Crystal & Symmetry & Case & Theory & Remark & Result & experiment \\
\hline
rhombohedral Na₄F & R3̄m, No. 166 & (011̄5) surface & r2SCAN & - & work function 2.68 eV & - \\
corundum (aluminum(III) oxide) & - & aluminum-site lanthanum complexed with an oxygen interstitial & HSE06 & - & binding energy (positive if they attract) (Fermi level at mid-gap) 0.73 eV; binding energy (positive if they attract) (Fermi level at the conduction band's bottom) 0.69 eV; binding energy (positive if they attract) (between neutral defects) 0.73 eV & - \\
trigonal Ta₃SeI₃Br₄ & P3m1, No. 156 & - & r²SCAN+rVV10 & - & energy above hull 17 meV/atom; cohesive energy 4.31 eV/atom; density 7.10 g/cm³; formation energy with spin-orbit coupling -0.845 eV/atom & - \\
triclinic Ba₈W₇MoN₂₄ & P1, No. 1 & - & HSE06 & - & formation energy -0.59 eV per atom & - \\
K3Zn2F7 & I4/mmm & at 300 K & r2SCAN & - & median free path (heat carriers) 6.3 nm; median speed (heat carriers) 2.5 km/s; median lifetime (heat carriers) 2.4 ps & - \\
tetragonal LaTiAs & P4/nmm, No. 129 & - & PBEsol & - & lowest optical phonon at the zone centre (negative if imaginary) 85.16 cm⁻¹; resistivity from phonons at 300 K (in the basal plane) 30.78 μΩ cm; resistivity from phonons at 300 K (along c) 78.99 μΩ cm; electron-phonon coupling constant λ 0.257; electrons' mean free path at 300 K 5.531 nm & - \\
CoPt3 & P4/nmm & - & HISS & doubtful & largest spin moment on one atom 2.131 μB & CoPt3 (L1_2 ordered, Pm-3m): ordered moment = 1.64 μB (for Co, bulk, chemically ordered, polarized neutron scattering) \\
trigonal Pb₃Hg₃Se₅Te & P3m1, No. 156 & - & r2SCAN & without LO-TO splitting & highest zone-center phonon frequency 167 cm⁻¹ & - \\
hexagonal CaAu₃Ga₂ & P6₃/mmc, No. 194 & - & r2SCAN & - & states at Fermi level with spin-orbit coupling 0.29 per eV per atom & - \\
orthorhombic BaAuInGa₂ & Imm2, No. 44 & - & r2SCAN & - & absorption of a small sphere in water (400 to 700 nm) 17 μm²/μm³; absorption of a small sphere in water (700 to 1350 nm) 5.3 μm²/μm³ & - \\
Rb3IrF7 & Cm & - & r2SCAN & - & Curie temperature 0.40 K; mean field temperature 0.72 K; Curie Weiss temperature 0.72 K; magnon bandwidth 0.92 meV; spin wave stiffness 1.1 meV Å²; exchange stiffness 0.00 pJ/m & - \\
orthorhombic Hf₂TiCo₂Si₃ & Cmcm, No. 63 & - & r2SCAN & - & field gradient Vzz (Hf) 9.30 ×10²¹ V/m²; field gradient's asymmetry (Hf) 0.17; quadrupole coupling size (Hf) 758 MHz; highest NQR line (Hf) 162 MHz; field gradient Vzz (Ti) 2.62 ×10²¹ V/m²; field gradient's asymmetry (Ti) 0.91 & - \\
trigonal In₃Ga₃As₂Sb₄ & P3m1, No. 156 & indium-site aluminum (site 1 of 3), substitution level 1/9 & MACE-MPA-0 (machine-learned potential) & - & substitution energy -0.28 eV & - \\
hexagonal Tb₂Co₇B₃ & P6/mmm, No. 191 & - & r2SCAN & - & mean Bader charge (Tb) 1.50 e; mean Bader charge (Co) -0.22 e; mean Bader charge (B) -0.49 e & - \\
CoCu2Al4 & C2/m & +1% biaxial strain in the (001) plane & PBEsol & - & density of states within about 0.2 eV of the Fermi level 0.515 states/eV per atom; energy relative to the unstrained cell 1.545 meV/atom; mean in-plane stress, positive in tension 1.671 GPa & - \\
K3AuC4N4 & R3c & - & PET-OMat-S (machine-learned potential) & - & volume 20.9 Å³ per atom & - \\